Calculated properties

[r2SCAN] TbFeB (Pnma) (remark: 4f moments left out): magnetic moment per atom = 0.00 μ_B/atom
[r2SCAN] Li₃WN₃ (R3m): volume = 10.0 A^3/atom
[r2SCAN+rVV10] K₄Au₂BiSb (Amm2): distance between the nearest gold and antimony atoms = 2.66 Å, distance between the nearest gold and bismuth atoms = 2.74 Å, distance between the nearest potassium and gold atoms = 3.50 Å, distance between the nearest potassium and antimony atoms = 3.53 Å
[r2SCAN] Zr₂ZnGa₉ (P4/mmm): Ga 4p orbital occupancy per atom = 2.0, Ga 4p-band center vs. E_F (occupied states) = -4.21 eV